Calculated properties

## Fe8OsAl6Si9 (P-1)
r²SCAN results
formation enthalpy: -0.29 eV per atom